According to r2SCAN+rVV10, Sc3CuO (Pm-3m, no. 221) has a conventional cell volume (Z = 1) of 80.05 Å³ and a volume per atom of 16.01 Å³. At the DFT (r2SCAN) level, ScRuIrIn (Pmmm, no. 47) shows a volume of the conventional unit cell of 65.60 Å³ and a number of atoms in the cell of 4. At the DFT (r2SCAN) level, Zr4Te3S (P-6m2, no. 187) shows a unit cell volume of 180.3 Å³, a number of formula units Z of 1 and a volume per atom of 22.54 Å³. According to DFT (PBEsol), AgCuCdSnSe2S2 (P1, no. 1) has a unit cell volume (8 atoms) of 190.1 Å³. At the HSE06+D3 level, K2LaBiSe4 (P2/m, no. 10) shows a cell volume V of 237.1 Å³ and a number of formula units Z of 1. According to PET-OMAD-S (machine-learned potential), CuSn2 (Pnma) has a volume of the conventional unit cell (12 atoms) of 250.0 Å³ and a volume per atom of 20.83 Å³. At the PBE0 level, α-SnS (Pnma, no. 62) shows a volume of the conventional unit cell of 202.2 Å³, a number of atoms in the cell of 8 and a volume per atom of 25.28 Å³. According to DFT (r2SCAN), KMnCrSe2 (I-4m2, no. 119) has a cell volume V of 238.0 Å³ and a number of formula units Z of 2. At the r2SCAN+rVV10 level, CsThPaSe5 (Amm2, no. 38) shows a cell volume V of 550.9 Å³ and a number of atoms in the cell of 16. According to DFT (PBE), HgGeO3 (R-3c, no. 167) has a unit cell volume (hexagonal axes) of 343.1 Å³ and a number of atoms in the cell of 30. At the PET-MAD-S 1.6 (machine-learned potential) level, SnGe2SiO8 (Immm) shows a unit-cell volume of 231.6 Å³ and a number of formula units Z of 2. According to DFT (r2SCAN), Li2MgCdHfO5 (Cm, no. 8) has a unit cell volume (60 atoms) of 624.0 Å³. At the r2SCAN+U level, CsNa2CeBr6 (R3, no. 146) shows a unit cell volume (hexagonal axes, 30 atoms) of 1080 Å³. According to DFT (r2SCAN), Ga4AlAs3Sb2 (Cm, no. 8) has a unit cell volume of 503.5 Å³ and a number of formula units Z of 2. At the SevenNet-l3i5 (machine-learned potential) level, La2LuScO6 (Cm, no. 8) shows a volume of the conventional unit cell (Z = 2) of 316.4 Å³. At the DFT (r2SCAN) level, RuSi (Pnma, no. 62) shows a unit-cell volume of 107.4 Å³ and a number of atoms in the cell of 8.